Simulation summary

| Crystal | Symmetry | Case | Theory | Remark | Result | lab value |
|---|---|---|---|---|---|---|
| LiLaTi2O6 | R3 | - | SevenNet-l3i5 (machine-learned potential) | - | mean atomic volume 11.7 Å³/atom | - |
| Fm3̄m NdN(100)/P4̄m2 Si₃Ge(110) [diamond structure (100)] heterojunction | - | - | r2SCAN+rVV10 with HSE06 band edges | 4f levels left out | hole barrier from NdN into Si₃Ge -0.04 eV; electron barrier from Si₃Ge into NdN -0.37 eV | - |
| cascandite (CaScSi₃O₈(OH)) | - | - | r2SCAN shifted to the HSE06 gap | - | direct absorption onset at α = 1 μm⁻¹ 7.23 eV; calculated onset energy in excess of the band gap Eg 0.04 eV; direct absorption onset at α = 10 μm⁻¹ 7.33 eV; linear absorption coefficient (direct transitions, 589 nm) 0.00 per μm; ideal solar cell efficiency for a 0.5 μm thick absorber with direct absorption only 0.0 % | - |
| VFeCu₄ | Cmmm | - | PBEsol+DMFT | - | largest persistent d-electron local moment in the paramagnet 0.451 μB; largest instantaneous d-shell magnetic moment 1.971 μB; mass enhancement m*/m 1.411 | - |
| P4̄m2 InGaAs₂(112) [zincblende (110)] deposited on P4̄3m Cu₃TaSe₄(110) | - | - | r2SCAN+rVV10 | - | interfacial work of separation 0.769 J/m²; d_min (film–substrate) 2.30 Å; dipole potential step across the interface 0.101 eV | - |
| Tl₉AmSe₆ | I4/m | - | r2SCAN+rVV10 | - | N(EF) including spin-orbit coupling 0.18 per eV per atom | - |
| ceria (CeO2) | Fm-3m | interstitial Ru | r2SCAN with HSE06 band edges | further charges may be stable | emission FWHM at 300 K for hole capture in charge state +3 0.61 eV | - |
| Cd₂AuGaTe₄ | I4̄2m | - | r2SCAN+rVV10 shifted to the HSE06 gap | - | calculated onset energy in excess of the band gap Eg 0.12 eV; direct absorption onset at α = 10 μm⁻¹ 2.11 eV; linear absorption coefficient (direct transitions, 589 nm) 9.8 per μm; ideal solar cell efficiency for a 0.5 μm thick absorber with direct absorption only 26.4 % | - |
| Ba6N3Br2Cl | C2/m | - | r2SCAN+rVV10 shifted to the HSE06 gap | - | calculated onset energy in excess of the band gap Eg 0.48 eV; direct absorption onset at α = 10 μm⁻¹ 2.97 eV; linear absorption coefficient (direct transitions, 589 nm) 0.19 per μm; ideal solar cell efficiency for a 0.5 μm thick absorber with direct absorption only 13.3 % | - |
| YMg4Ni2 | P42/mnm | - | DFT (r2SCAN) | - | Im ε_inter at ħω = 3 eV 8.5; Im ε_inter at ħω = 5 eV 3.8 | - |
| monoclinic indium germanate | - | - | hybrid DFT (HSE06) | - | calculated VBM–CBM gap 3.86 eV | band gap = 4.43 eV |
| CsKZrS₃ | C2/c | - | r2SCAN+rVV10 | - | hole effective mass at 15° from the c axis 0.84 mₑ; effective hole mass along a direction tilted 15° from the normal to the b–c plane 1.7 mₑ | - |
| 2H-CuAlO2 | P63/mmc | - | PBEsol+DMFT | - | largest persistent d-electron local moment in the paramagnet 0.004 μB; largest instantaneous d-shell magnetic moment 0.365 μB | - |
| YCo₉Si₄ | I4/mcm | - | DFT (r2SCAN) | - | local magnetic moment on Y -0.06 μB; local magnetic moment on Si -0.05 μB | - |
| Bi2NiMnO6 | R3 | - | r2SCAN+U | - | total magnetic moment per atom 0.50 μB/atom | Bi2NiMnO6 (C2): saturation moment per atom = 0.4 μB (bulk) |
| HfZrAuAg | P4mm | - | PET-MAD-S 1.6 (machine-learned potential) | - | lowest zone-center optical phonon frequency (negative if imaginary) 108.8 cm⁻¹ | - |
| BiIn3S6 | P21/m | (10-1) surface, ending in S over S and In | r2SCAN+rVV10 | - | E_CBM − ESS (lowest unoccupied surface state) 0.24 eV; direction-averaged surface stress (tensile positive) 0.1 N/m | - |
| Fr₂KSmF₆ | Fm3̄m | - | hybrid DFT (HSE06) | 4f levels left out | calculated VBM–CBM gap 8.17 eV | - |
| Mn₂Ir₉Zn | P4/mmm | - | DFT (r2SCAN) | - | NN Mn–Ir separation 2.66 Å; nearest-neighbour Ir–Ir distance 2.69 Å; NN Ir–Zn separation 2.71 Å | - |
| Ca6CuPtAu | P312 | - | r2SCAN+rVV10 | doubtful: it includes the strain energy of another functional's geometry | heat of formation -0.40 eV atom⁻¹ | - |
| Al₅As₃Bi₂ | R3m | - | hybrid DFT (HSE06) | - | heat of formation -0.32 eV atom⁻¹ | - |
| CaScPd₂Ga₂ | P3̄m1 | - | DFT (r2SCAN) | - | reflectance at 450 nm 47 %; reflectance at 550 nm 53 %; reflectance at 633 nm 63 %; reflectance at 650 nm 63 % | - |
| cesium pertechnetate | Pnma | - | DFT (r2SCAN) | - | frequency of the highest phonon mode 969 cm⁻¹; highest LO phonon frequency at Γ 968 cm⁻¹; phonon band center 336 cm⁻¹; Debye temperature θD from the average phonon frequency 644 K; largest phonon band gap 542 cm⁻¹; E_ZPE 62.4 meV per atom | - |
| melt-quenched amorphous (SnO₂)₀.₈₁₇(In₂O₃)₀.₁₁₂(Ga₂O₃)₀.₀₇₁ | - | - | r2SCAN+rVV10 | a learned potential made the glass | Cahill minimum lattice thermal conductivity at 300 K 0.97 W/m·K; high-temperature limit of the Cahill-Pohl minimum thermal conductivity 1.1 W/m·K; longitudinal sound speed cL 5.23 km s⁻¹; vT 2.71 km s⁻¹ | - |